Simulation summary

Ge1 Ni2 Pt2 Si3 (Pm) | SevenNet-0 (machine-learned potential) | volume of the unit cell: 113.5 Å³ | number of formula units Z: 1
KLiNb2O6 (R3) | MACE-MPA-0+D3(BJ) (machine-learned potential) | unit cell volume (hexagonal axes): 379.9 Å³ | number of formula units Z: 3
indium aluminum antimonide In5AlSb6 (Pm) | LDA | unit cell volume: 394.6 Å³ | number of atoms in the cell: 12
HfCo2Ga (Pm-3m) | PET-OMat-S (machine-learned potential) | cell volume V: 222.2 Å³ | number of atoms in the cell: 16 | volume per atom: 13.89 Å³
Bi4 Se3 Te3 (Pm) | GFN1-xTB (tight binding) | volume of the unit cell: 545.0 Å³ | number of formula units Z: 2
sodium copper oxide NaCuO (I4/mmm) | CHGNet 0.3.0+D3(BJ) (machine-learned potential) | unit-cell volume: 352.2 Å³ | number of formula units Z: 8
barium vanadium oxide BaVO3 (P2_1/m) | r2SCAN+U | unit cell volume: 154.1 Å³ | number of atoms in the cell: 10 | volume per atom: 15.41 Å³
As3 S1 Sc8 Te4 (R-3m) | r2SCAN | conventional cell volume (hexagonal axes, 48 atoms): 1082 Å³